Task: estimate the r²SCAN result for PtB (P-3m1).
Answer: average net Bader charge per Pt atom -0.53 e and average net Bader charge per B atom 0.53 e

Q: What does r²SCAN give for Tl3B3Se10 (P-1)?
A: The average net Bader charge per Tl atom is 0.61 e, the average net Bader charge per B atom is 0.85 e and the average net Bader charge per Se atom is -0.44 e.

Task: estimate the r²SCAN result for PbNa2KF8 (P2/m).
Answer: average net Bader charge per K atom 0.92 e, average net Bader charge per Na atom 0.91 e, average net Bader charge per Pb atom 2.51 e and average net Bader charge per F atom -0.66 e

Q: What does r²SCAN give for CaIr2GaP (P4/nmm)?
A: The average net Bader charge per Ca atom is 1.42 e, the average net Bader charge per Ir atom is -0.89 e, the average net Bader charge per Ga atom is 0.48 e and the average net Bader charge per P atom is -0.13 e.

Q: What does r2SCAN+rVV10 give for CeTlNaCl6 (P-31c)?
A: The average net Bader charge per Na atom is 0.88 e, the average net Bader charge per Tl atom is 0.81 e, the average net Bader charge per Ce atom is 2.21 e and the average net Bader charge per Cl atom is -0.65 e.

Task: estimate the r²SCAN result for Ga4AuCa5 (P4/mmm).
Answer: average net Bader charge per Ca atom 1.32 e, average net Bader charge per Au atom -1.47 e and average net Bader charge per Ga atom -1.28 e

Q: What does r2SCAN+rVV10 give for RuAgTl2Cl6 (C2/m)?
A: The average net Bader charge per Tl atom is 0.78 e, the average net Bader charge per Ag atom is 0.64 e, the average net Bader charge per Ru atom is 1.19 e and the average net Bader charge per Cl atom is -0.57 e.

Q: What does r²SCAN give for SnAg2Ca3 (P4/mmm)?
A: The average net Bader charge per Ca atom is 1.34 e, the average net Bader charge per Ag atom is -1.30 e and the average net Bader charge per Sn atom is -1.40 e.

Task: estimate the r²SCAN result for Hf2Fe12P7 (P-6).
Answer: average net Bader charge per Hf atom 1.83 e, average net Bader charge per Fe atom 0.24 e and average net Bader charge per P atom -0.93 e

Task: estimate the r²SCAN result for Pd3RuY4 (P4/mmm).
Answer: average net Bader charge per Y atom 1.61 e, average net Bader charge per Ru atom -1.76 e and average net Bader charge per Pd atom -1.56 e

Q: What does r²SCAN give for UVSe3 (Pnma)?
A: The average net Bader charge per U atom is 1.96 e, the average net Bader charge per V atom is 1.27 e and the average net Bader charge per Se atom is -1.08 e.

Task: estimate the r²SCAN result for CuNi2Hf2 (P4/mbm).
Answer: average net Bader charge per Hf atom 1.57 e, average net Bader charge per Ni atom -1.28 e and average net Bader charge per Cu atom -0.59 e